r²SCAN + spin-orbit coupling run on HfSe3 (hafnium triselenide) (P2_1/m, no. 11), conduction electrons (remark: The undoped crystal's own electrons and holes change the coefficient by 10 μV/K or more up to 10¹⁹ per cm³ at 600 K and up to 10²⁰ at 900 K, and the second set's often at heavier doping and lower temperature too. Those values hang on the gap, and on giving electrons and holes the same relaxation time. r2SCAN usually makes a gap too narrow. HSE06 gives these bands a gap of 0.79 eV) finished: highest power factor over relaxation time (with a coefficient of at least 100 microvolt per K, 600 K) = 67 ×10¹⁰ W/(m K² s)
DFT-r2SCAN run on CrFe3 (Immm, no. 71) finished: plasma frequency = 4.24 eV, rms Fermi velocity = 3.36 ×10⁵ m/s, resistivity times mean free path = 10.0 ×10⁻¹⁶ Ω m², lowest plasma frequency = 3.72 eV, highest plasma frequency = 4.63 eV, resistivity times mean free path along best axis = 8.25 ×10⁻¹⁶ Ω m²
PBEsol+DMFT at 600 K with a fixed double counting, paramagnetic run on Co21Ge2B6 (Fm-3m) finished: paramagnet's gap by DMFT = 0.0 eV, mass enhancement by DMFT = 1.75, electronic heat capacity coefficient γ by DMFT, per formula unit = 231.7 mJ/(mol K²), largest instantaneous local moment along one axis by DMFT = 1.60 μB, paramagnet's largest lasting local moment along one axis by DMFT = 0.58 μB
optB86b-vdW run on K2Pt2Ge (P-3m1, no. 164) finished: barrier to sliding = 0.19 meV/Å², barrier to sliding, at the harder gap if there are two = 0.19 meV/Å²
optPBE-vdW run on Fe6Ga4Si5Ge3 (Amm2, no. 38) (remark: doubtful: it includes the strain energy of another functional's geometry) finished: formation energy = -0.13 eV/atom
r²SCAN+rVV10 run on Sb10Se3 (R-3m, no. 166) finished: vibrational free energy (50 K) = 17 meV/atom, vibrational free energy (100 K) = 10 meV/atom, vibrational free energy (200 K) = -20 meV/atom, vibrational free energy (298 K) = -62 meV/atom, vibrational free energy (600 K) = -235 meV/atom, vibrational free energy (1000 K) = -524 meV/atom
r²SCAN+U+rVV10 run on CsTiI3 (C2/c, no. 15) finished: elastic constant (C46) = -0.2 GPa
DFT-r2SCAN run on ScMoMn4 (F-43m, no. 216) finished: net magnetic moment = 0.00 μB/atom
rSCAN run on BaAgZnAs2 (I-4m2, no. 119) finished: volume = 23.4 Å³/atom
r²SCAN+rVV10 run on NaGe3SbTe5 (R3m, no. 160) finished: mean Bader charge (Na) = 0.84 e, mean Bader charge (Ge) = 0.44 e, mean Bader charge (Sb) = 0.66 e, mean Bader charge (Te) = -0.56 e
PBE0 run on sinoite (disilicon dinitride oxide), oxygen-on-nitrogen antisite defect complexed with a nitrogen vacancy (remark: O_N–v_N(+4) can rearrange into a lower defect; O_N–v_N(+4) may not be converged; at or just beyond a band edge in HSE06) finished: transition level above valence band (+4/+2) = 0.19 eV, transition level below conduction band (+4/+2) = 7.17 eV
DFT-HSE06 run on monoclinic ZrO2 (P21/c), C on O's site next to interstitial H (remark: C_O–H_i(+7) may not be converged) finished: metastable transition level above valence band (+7/+6) = 2.93 eV, metastable transition level below conduction band (+7/+6) = 2.28 eV